Computed values

Calculations on Pt6Ba2GeSi [C2/m] with DFT (r2SCAN) yield a states at Fermi level with spin-orbit coupling of 0.27 per eV per atom.
Calculations on Ba2Sr3Au2 intermetallic [C2/m] with DFT (r2SCAN) yield a states at Fermi level with spin-orbit coupling of 0.73 per eV per atom.
With DFT (r2SCAN), we obtain for potassium hafnium fluoride (K6HfF12) [R-3] a states at Fermi level with spin-orbit coupling of 0.69 per eV per atom and a cohesive energy with spin-orbit coupling of 4.10 eV/atom.
With DFT (r2SCAN), we obtain for Ba7RhAu4 intermetallic [Cm] a states at Fermi level with spin-orbit coupling of 0.66 per eV per atom.
Calculations on Ir3RuCa2Ba6O18 [Cm] with DFT (r2SCAN) yield a states at Fermi level with spin-orbit coupling of 0.34 per eV per atom.
With r2SCAN+rVV10, we obtain for cerium antimonide (Ce4Sb3) [I-43d] a states at Fermi level with spin-orbit coupling of 0.43 per eV per atom.
Calculations on LaMg2Sn2 intermetallic [P4/mmm] with DFT (r2SCAN) yield a states at Fermi level with spin-orbit coupling of 0.39 per eV per atom.
Calculations on ThHfCo2H6 [R-3m] with DFT (r2SCAN) yield a states at Fermi level with spin-orbit coupling of 0.07 per eV per atom.
With DFT (r2SCAN), we obtain for SrCaPt2Zn2 intermetallic [P-3m1] a states at Fermi level with spin-orbit coupling of 0.36 per eV per atom.
Calculations on PdSbTe3 [C2/m] with r2SCAN+rVV10 yield a states at Fermi level with spin-orbit coupling of 0.45 per eV per atom.
With r2SCAN+rVV10, we obtain for palladium titanium telluride (Pd2TiTe3) [P21/m] a states at Fermi level with spin-orbit coupling of 0.69 per eV per atom.
Calculations on calcium hafnium titanium selenide (CaHf3TiSe8) [R-3m] with r2SCAN+rVV10 yield a states at Fermi level with spin-orbit coupling of 0.22 per eV per atom.
With DFT (r2SCAN), we obtain for BaMgIrAl2 intermetallic [P4/mmm] a states at Fermi level with spin-orbit coupling of 0.33 per eV per atom.
With DFT (r2SCAN), we obtain for WPt12Ga3 [P4/mmm] a states at Fermi level with spin-orbit coupling of 0.47 per eV per atom.
Calculations on YAu3 intermetallic [Pmmn] with DFT (r2SCAN) yield a states at Fermi level with spin-orbit coupling of 0.32 per eV per atom.
With DFT (r2SCAN), we obtain for iridium zinc boride (IrZnB) [P21/m] a states at Fermi level with spin-orbit coupling of 0.31 per eV per atom and a cohesive energy with spin-orbit coupling of 4.96 eV/atom.
With r2SCAN+rVV10, we obtain for Ba12Pt5In [C2/m] a states at Fermi level with spin-orbit coupling of 0.60 per eV per atom.
With DFT (r2SCAN), we obtain for Ca3In4Sn intermetallic [Cmcm] a states at Fermi level with spin-orbit coupling of 0.37 per eV per atom.
With DFT (r2SCAN), we obtain for La4Al3Sn [Pmm2] a states at Fermi level with spin-orbit coupling of 0.64 per eV per atom.
With DFT (r2SCAN), we obtain for MgCoRhSn [F-43m] a states at Fermi level with spin-orbit coupling of 0.25 per eV per atom.
Calculations on NbAuGa2 intermetallic [P4/mmm] with DFT (r2SCAN) yield a states at Fermi level with spin-orbit coupling of 0.28 per eV per atom.
With DFT (r2SCAN), we obtain for Ba2PdPt3In4 intermetallic [P-4m2] a states at Fermi level with spin-orbit coupling of 0.56 per eV per atom.
With DFT (r2SCAN), we obtain for Ba4Au2In intermetallic [Cmmm] a states at Fermi level with spin-orbit coupling of 0.88 per eV per atom.
Calculations on YAu2Zn intermetallic [R-3m] with DFT (r2SCAN) yield a states at Fermi level with spin-orbit coupling of 0.46 per eV per atom.